Computed values

With r²SCAN with HSE06 band edges, we obtain for C on N's site in CaMg3GeN4 (space group Cm) (site 2a at 0.14 0 0.54) a transition level ε(−1/0) measured from the VBM of 1.05 eV and a transition level ε(−1/0) measured down from the CBM of 1.27 eV.
Calculations on a native fluorine interstitial in beta-aluminum fluoride with hybrid DFT (HSE06) yield a transition level ε(0/+1) measured from the VBM of 0.59 eV, a transition level ε(0/+1) measured down from the CBM of 9.66 eV, a transition level ε(−1/0) measured from the VBM of 5.88 eV and a transition level ε(−1/0) measured down from the CBM of 4.37 eV.
With hybrid DFT (HSE06), we obtain for strontium on the silver site in calcium lanthanum silver telluride CaLaAgTe3 (space group P21/m, No. 11) a transition level ε(0/+1) measured from the VBM of 1.23 eV and a transition level ε(0/+1) measured down from the CBM of 0.03 eV.
Calculations on carbon on the hafnium site in hafnium oxide (space group Pca21, No. 29) with DD-RSH-CAM yield a transition level ε(+2/+3) measured from the VBM of 1.38 eV, a transition level ε(+2/+3) measured down from the CBM of 5.81 eV, a transition level ε(+1/+2) measured from the VBM of 1.62 eV and a transition level ε(+1/+2) measured down from the CBM of 5.57 eV.
With hybrid DFT (HSE06), we obtain for Na on Sr's site in Sr3O(CO4) (space group I4/mcm) (site 8h at 0.18 0.68 0) a transition level ε(−1/+1) measured from the VBM of 1.04 eV and a transition level ε(−1/+1) measured down from the CBM of 5.55 eV.
With r²SCAN+rVV10 with HSE06 band edges, we obtain for lithium on the cadmium site in ordered Hg0.25Cd0.75S (space group P-43m, No. 215) a transition level ε(−1/+1) measured from the VBM of 0.33 eV and a transition level ε(−1/+1) measured down from the CBM of 1.33 eV.
Calculations on erbium on the tellurium site in Sn2TeSe6 (space group C2/m, No. 12) with hybrid DFT (HSE06) (remark: 4f levels left out) yield a transition level ε(−1/0) measured from the VBM of 0.01 eV and a transition level ε(−1/0) measured down from the CBM of 0.58 eV.
With r²SCAN with HSE06 band edges, we obtain for a native cobalt interstitial in yttrium cobaltite (space group Pnma, No. 62) (remark: further charges may be stable) a transition level ε(+2/+3) measured from the VBM of 0.33 eV, a transition level ε(+2/+3) measured down from the CBM of 2.84 eV, a transition level ε(+1/+2) measured from the VBM of 2.19 eV and a transition level ε(+1/+2) measured down from the CBM of 0.98 eV.
Calculations on the lanthanum vacancy complexed with germanium on the lanthanum site in hexagonal lanthanum oxide with PBE0 (remark: the host may rearrange around Ge_La–v_La(0); Ge_La–v_La can rearrange into a lower defect) yield a transition level ε(−2/0) measured from the VBM of 1.72 eV.
With r²SCAN with HSE06 band edges, we obtain for nitrogen on the oxygen site in rhombohedral perovskite BiAlO3 a transition level ε(−1/0) measured from the VBM of 1.61 eV and a transition level ε(−1/0) measured down from the CBM of 2.53 eV.
With hybrid DFT (HSE06), we obtain for holmium on the copper site in potassium copper niobium selenide KCu2NbSe4 (space group Ama2, No. 40) (Wyckoff site 4b, x = 0.25, y = 0.39, z = 0.25) (remark: 4f levels left out) a transition level ε(+1/+2) measured from the VBM of 0.97 eV, a transition level ε(+1/+2) measured down from the CBM of 1.24 eV, a transition level ε(0/+1) measured from the VBM of 1.52 eV, a transition level ε(0/+1) measured down from the CBM of 0.69 eV, a transition level ε(−1/0) measured from the VBM of 2.04 eV and a transition level ε(−1/0) measured down from the CBM of 0.17 eV.
With hybrid DFT (HSE06), we obtain for the fluorine vacancy in yttrium aluminum fluoride YAlF6 (space group Fm-3m, No. 225) a transition level ε(0/+1) measured from the VBM of 7.23 eV, a transition level ε(0/+1) measured down from the CBM of 2.34 eV, a transition level ε(−1/0) measured from the VBM of 8.16 eV and a transition level ε(−1/0) measured down from the CBM of 1.41 eV.
With DD-RSH-CAM, we obtain for hydrogen in an interstitial position in ordered Cd0.5Zn0.5Se (space group Cm, No. 8) a transition level ε(−1/+1) measured from the VBM of 1.89 eV and a transition level ε(−1/+1) measured down from the CBM of 0.50 eV.
With r²SCAN+rVV10 with HSE06 band edges, we obtain for germanium on the arsenic site in Rb2AgAs3Se6 (space group P21/c, No. 14) (4e site (0.34, 0.54, 0.37)) a transition level ε(−1/0) measured from the VBM of 0.85 eV and a transition level ε(−1/0) measured down from the CBM of 1.29 eV.
Calculations on Li on Mg's site in MgAl2S4 (space group Pnma) with DD-RSH-CAM (remark: further charges may be stable) yield a transition level ε(−1/+1) measured from the VBM of 1.00 eV and a transition level ε(−1/+1) measured down from the CBM of 3.73 eV.
With hybrid DFT (HSE06), we obtain for the oxygen vacancy in leiteite (zinc metaarsenite) (4e site (0.5, 0.24, 0.69)) a transition level ε(0/+2) measured from the VBM of 2.07 eV, a transition level ε(0/+2) measured down from the CBM of 2.77 eV, a transition level ε(−2/0) measured from the VBM of 3.76 eV and a transition level ε(−2/0) measured down from the CBM of 1.08 eV.
Calculations on chlorine on the sulfur site in strontium calcium sulfide SrCa5S6 (space group C2/m, No. 12) (Wyckoff 8j, x = 0.24, y = 0.33, z = 0.75) with r²SCAN with HSE06 band edges (remark: further charges may be stable) yield a transition level ε(0/+1) measured from the VBM of 3.38 eV and a transition level ε(0/+1) measured down from the CBM of 0.05 eV.
Calculations on antimony on the germanium site in stannite Ag2CdGeSe4 with r²SCAN+rVV10 with HSE06 band edges yield a transition level ε(0/+1) measured from the VBM of 0.67 eV and a transition level ε(0/+1) measured down from the CBM of 0.20 eV.
With hybrid DFT (HSE06), we obtain for the oxygen vacancy in GeSi2O6 (space group C2/c, No. 15) (Wyckoff site 8f, x = 0.11, y = 0.12, z = 0.55) (remark: further charges may be stable) a transition level ε(0/+2) measured from the VBM of 2.28 eV and a transition level ε(0/+2) measured down from the CBM of 4.35 eV.
With r²SCAN+rVV10 with HSE06 band edges, we obtain for oxygen on the chlorine site in iodine trichloride (space group P21/c, No. 14) (4e site (0.25, 0.75, 0.3)) a transition level ε(−1/0) measured from the VBM of 1.57 eV and a transition level ε(−1/0) measured down from the CBM of 1.31 eV.
With r²SCAN+rVV10 with HSE06 band edges, we obtain for P vacancy in P2S7 (space group P21/c) (site 4e at 0.34 0.71 0.82) (remark: From another starting structure this defect rearranged the whole cell, so a lower form exists, its energies are upper limits, and its levels may be wrong) a transition level ε(0/+1) measured from the VBM of 1.26 eV, a transition level ε(0/+1) measured down from the CBM of 1.71 eV, a transition level ε(−1/0) measured from the VBM of 1.53 eV and a transition level ε(−1/0) measured down from the CBM of 1.43 eV.
With r²SCAN with HSE06 band edges, we obtain for iodine on the selenium site in sodium triselenide (space group Pnma, No. 62) (4c site (0.02, 0.25, 0.65)) (remark: further charges may be stable) a transition level ε(−1/+1) measured from the VBM of 0.49 eV and a transition level ε(−1/+1) measured down from the CBM of 0.90 eV.
With hybrid DFT (HSE06), we obtain for lanthanum on the barium site in barium silver scandium selenide BaAgScSe3 (space group P21/m, No. 11) a transition level ε(0/+1) measured from the VBM of 1.39 eV and a transition level ε(0/+1) measured down from the CBM of 0.03 eV.
Calculations on Si on Ga's site in CuZn2GaS4 (space group I-42m) with hybrid DFT (HSE06) yield a transition level ε(0/+1) measured from the VBM of 2.60 eV and a transition level ε(0/+1) measured down from the CBM of 0.03 eV.
Calculations on interstitial H in SrSiN2 (space group P21/c) with r²SCAN with HSE06 band edges yield a transition level ε(−1/+1) measured from the VBM of 2.32 eV and a transition level ε(−1/+1) measured down from the CBM of 1.76 eV.
With hybrid DFT (HSE06), we obtain for fluorine on the selenium site in CuInSeS (space group Cc, No. 9) a transition level ε(0/+1) measured from the VBM of 0.99 eV and a transition level ε(0/+1) measured down from the CBM of 0.01 eV.
Calculations on the titanium vacancy in anatase (titanium dioxide) with hybrid DFT (HSE06) (remark: further charges may be stable) yield a transition level ε(+3/+4) measured from the VBM of 0.49 eV, a transition level ε(+3/+4) measured down from the CBM of 3.18 eV, a transition level ε(0/+3) measured from the VBM of 1.27 eV, a transition level ε(0/+3) measured down from the CBM of 2.39 eV, a transition level ε(−4/0) measured from the VBM of 1.82 eV and a transition level ε(−4/0) measured down from the CBM of 1.85 eV.
Calculations on Ba on Sr's site in Ba3SrO4 (space group Cmmm) with r²SCAN with HSE06 band edges (remark: Its formation energy is below zero at every Fermi level, so either the crystal takes up this defect in bulk, or a competing phase that would limit it isn't listed) yield a transition level ε(0/+1) measured from the VBM of 0.19 eV and a transition level ε(0/+1) measured down from the CBM of 3.21 eV.
With DFT (r2SCAN), we obtain for phosphorus on the nitrogen site complexed with magnesium on the gallium site in wurtzite gallium nitride (space group P63mc, No. 186) (remark: Mg_Ga–P_N can rearrange into a lower defect) a transition level ε(−1/0) measured from the VBM of 0.66 eV.
Calculations on Ag vacancy in chalcopyrite AgGaS2 (space group I-42d) with hybrid DFT (HSE06) yield a transition level ε(−1/0) measured from the VBM of 0.11 eV and a transition level ε(−1/0) measured down from the CBM of 2.17 eV.
Calculations on fluorine on the tellurium site in barium yttrium gallium telluride Ba2YGaTe5 (space group Cmc21, No. 36) (Wyckoff site 4a, x = 0, y = 0.35, z = 0.68) with hybrid DFT (HSE06) yield a transition level ε(0/+1) measured from the VBM of 1.06 eV and a transition level ε(0/+1) measured down from the CBM of 0.02 eV.
Calculations on the oxygen vacancy complexed with lithium on the zinc site in wurtzite zinc oxide with hybrid DFT (HSE06) yield a transition level ε(−1/+1) measured from the VBM of 2.22 eV and a transition level ε(−1/+1) measured down from the CBM of 0.31 eV.